orthorhombic In4B4As3P5 (Pmm2) / r2SCAN / volume of the unit cell 299.8 Å³ / number of atoms in the cell 16
orthorhombic Cu2GeSe3 (Imm2) / HSE06 / volume of the conventional unit cell (12 atoms) 262.3 Å³
rhombohedral NiCo (R-3m) / r2SCAN / unit cell volume (hexagonal axes) 255.4 Å³ / number of atoms in the cell 24
KYb2F7 (Cmmm) / r2SCAN / unit cell volume 325.6 Å³ / number of formula units Z 2
K2TiTeO6 (R3) / r2SCAN / cell volume V (hexagonal axes, Z = 3) 441.9 Å³
HfZrIr6 (P4/mmm) / r2SCAN / unit cell volume 123.1 Å³ / number of atoms in the cell 8 / volume per atom 15.39 Å³
NiZnSi6N6 (Fm-3m) / HSE06 / unit cell volume (56 atoms) 1620 Å³
monoclinic SnGePb3 (Cm) / PBEsol / unit-cell volume 721.9 Å³ / number of formula units Z 4
La4Al2O9 (P21/c) / HSE06 / unit cell volume 944.4 Å³ / number of atoms in the cell 60
tetragonal BiMg4K2Rb2Sb3 (I4mm) / r2SCAN / unit-cell volume 805.9 Å³ / number of formula units Z 2
orthorhombic Zn3CdS4 (Amm2) / r²SCAN+D3(BJ) / unit cell volume 346.5 Å³ / number of formula units Z 2
monoclinic SnSi5Ge6 (Cm) / PBEsol / conventional cell volume 539.4 Å³ / number of atoms in the cell 24 / volume per atom 22.47 Å³
trigonal VGaNa3O4 (P3m1) / r2SCAN / conventional cell volume (9 atoms) 108.8 Å³ / volume per atom 12.09 Å³
orthorhombic Ga4Ru3Sc (Pmma) / r2SCAN / unit cell volume (Z = 2) 233.1 Å³
monoclinic ZnCu2SiSe3S (Cm) / HSE06 / unit-cell volume (16 atoms) 330.2 Å³
monoclinic RuMoVTiN2 (C2) / PET-MAD-S 1.6 (machine-learned potential) / unit cell volume 135.5 Å³ / number of atoms in the cell 12
tetragonal WCaO4 (I41/a) / HSE06 / unit cell volume 315.8 Å³ / number of formula units Z 4
monoclinic Ni3Ti2As4 (Pm) / r²SCAN+rVV10 / volume of the conventional unit cell 1049 Å³ / number of formula units Z 8 / volume per atom 14.57 Å³
tetragonal Ga6IrBa (P4/mmm) / PBEsol / volume of the unit cell (8 atoms) 157.0 Å³
monoclinic CuCa3Sr3Li8P3N12 (P21) / HSE06 / cell volume V (Z = 2) 732.0 Å³
monoclinic AgNCS (P21/m) / rev-vdW-DF2 / unit cell volume 147.2 Å³ / number of formula units Z 2
monoclinic PtMnSe3S (Pm) / r²SCAN+rVV10 / unit cell volume (6 atoms) 125.1 Å³ / volume per atom 20.84 Å³
rhombohedral HfSi3C4 (R3m) / r2SCAN / unit cell volume (hexagonal axes, Z = 3) 279.9 Å³
cubic FeSi (Fm-3m) / MACE-MPA-0 (machine-learned potential) (remark: not the ground state) / cell volume V 100.3 Å³ / number of formula units Z 4